Computed values

rhombohedral CdMgPo<sub>2</sub> (R3m)
functional: r2SCAN+rVV10
shear modulus G: 11 GPa
tensile modulus: 30 GPa

triclinic CaBi<sub>6</sub>O<sub>20</sub>P<sub>4</sub> (P-1), T = 300 K
functional: r2SCAN
percentage ratio of third-order to harmonic forces under classical thermal sampling: 13
4ph percentage of the scattering rate of heat-carrying modes: 16
percentage of lattice thermal conductivity from wave-like tunnelling: 36

trigonal Tl<sub>4</sub>V<sub>2</sub>O<sub>7</sub> (thallium vanadium oxide) (P-3m1)
functional: HSE06
calculated E<sub>g</sub> (direct): 3.29 eV

monoclinic Na<sub>3</sub>Mn<sub>2</sub>P<sub>3</sub> (sodium manganese phosphide) (P2<sub>1</sub>)
functional: r2SCAN
calculated band gap E<sub>g</sub>: 0.84 eV